Simulation summary

Heusler SnMnNi2 by r2SCAN → unit cell volume 218.1 Å³, number of atoms in the cell 16
scandium yttrium nitride (Sc2YN3) (P-3m1) by LDA → unit cell volume (Z = 1) 71.29 Å³
intermetallic Ba4Al3Sn (Pmm2) by r2SCAN → unit cell volume (Z = 1) 310.8 Å³
CuCo2Fe3(PO4)6 (R3) by r2SCAN+U → unit cell volume (hexagonal axes) 1264 Å³, number of atoms in the cell 108
MnNiPtAl (F-43m) by WC → unit cell volume (Z = 4) 210.5 Å³
GaAlCu2SSe3 (P1) by PET-MAD-S 1.6 (machine-learned potential) → unit cell volume 166.9 Å³, number of formula units Z 1
strontium calcium germanide (SrCaGe) (Pnma) by PBEsol → unit cell volume 357.8 Å³, number of atoms in the cell 12
BaGeF6 (Fm-3m) by revTPSS → unit cell volume (Z = 4) 679.6 Å³, volume per atom 21.24 Å³
scandium aluminum nitride (ScAlN2) (P3m1) by PBEsol → unit cell volume 49.06 Å³, number of formula units Z 1, volume per atom 12.27 Å³
Co2CaSi2N (I4/mmm) by r2SCAN → unit cell volume 162.0 Å³, number of atoms in the cell 12
strontium cobalt oxide (Sr3Co2O5) (C2/m) by r2SCAN+U → unit cell volume (Z = 2) 311.4 Å³
C2H7N3S2 (P-1) by HSE06+D3 → unit cell volume 277.1 Å³, number of formula units Z 2, volume per atom 9.898 Å³
zirconium niobium silicide (ZrNb2Si6) (C222) by PBEsol → unit cell volume (18 atoms) 269.1 Å³
BaSrAu (P2/m) by MS0 → unit cell volume 281.6 Å³, number of atoms in the cell 6
magnesium copper fluoride (MgCuF4) (Cmmm) by SevenNet-l3i5 (machine-learned potential) → unit cell volume 138.3 Å³, number of formula units Z 2
ScHfIrRh (F-43m) by MACE-MPA-0 (machine-learned potential) → unit cell volume (Z = 4) 275.4 Å³
Ga2ZnS2Se2 (Cmm2) by LDA (remark: doubtful) → unit cell volume 295.7 Å³, number of formula units Z 2
molybdenum rhenium selenide (MoReSe4) (P-6m2) by vdW-DF-cx → unit cell volume 119.8 Å³, number of formula units Z 1
intermetallic Rh2NiCu2Al5 (Cm) by SevenNet-l3i5 (machine-learned potential) → unit cell volume (Z = 2) 288.5 Å³
hafnium cobalt germanide (HfCo6Ge6) (P6/mmm) by PBEsol → unit cell volume (Z = 1) 165.0 Å³
barium mercury telluride (Ba9Hg2Te9) (I4/mmm) by r2SCAN+rVV10 → unit cell volume (40 atoms) 1655 Å³
tetrataenite (FeNi) by EAM (force field) → unit cell volume 22.67 Å³, number of atoms in the cell 2, volume per atom 11.33 Å³
MgAgAs-type NiLuSb by LDA → unit cell volume (Z = 4) 227.4 Å³, volume per atom 18.95 Å³
strontium zirconium lead oxide (Sr2ZrPbO6) (P4mm) by r2SCAN+rVV10 → unit cell volume (10 atoms) 146.2 Å³
KGeO (I4/mmm) by r2SCAN → unit cell volume 271.0 Å³, number of formula units Z 4, volume per atom 22.58 Å³
Pd2SbTe3 (P-3m1) by SG4 → unit cell volume 279.6 Å³, number of atoms in the cell 12
pyrite-type RuTe2 by r2SCAN → unit cell volume (12 atoms) 267.2 Å³, volume per atom 22.27 Å³
hafnium palladium phosphide (HfPdP) (P-62m) by PBEsol → unit cell volume 137.9 Å³, number of atoms in the cell 9
PbCO4 (P4/nbm) by MACE-MPA-0 (machine-learned potential) → unit cell volume 149.3 Å³, number of formula units Z 2
Sb4S3 (R-3m) by rev-vdW-DF2 → unit cell volume (hexagonal axes, Z = 6) 1100 Å³, volume per atom 26.18 Å³
CuPt-ordered Ga2AsSb by LDA → unit cell volume (hexagonal axes) 300.2 Å³, number of atoms in the cell 12, volume per atom 25.02 Å³
HBiS2 (C2/m) by rVV10 → unit cell volume (Z = 4) 383.1 Å³